With r²SCAN + SOC, we obtain for tetragonal CaMgB₁₂ (space group P4/mmm) an energy separation of the spin-split valence bands of 0.00 meV, a VB spin-splitting coefficient α of 0.00 eV Å, a spin-splitting energy ΔE (CB) of 0.00 meV and a spin-splitting strength α in the conduction band of 0.00 eV Å.